DFT results

monoclinic GeSi2S6 (space group C2/c, monoclinic), (11-1)-oriented surface; r2SCAN+rVV10; surface semilocal electron affinity 4.24 eV; surface semilocal ionisation energy 6.31 eV